DFT results

Task: estimate the DFT (LDA) result for tetragonal barium dioxide.
Answer: computed band gap 1.98 eV